La3Bi7 (space group Cmmm) was studied in r²SCAN, where its volume of the conventional unit cell (Z = 2) equals 641.0 Å³.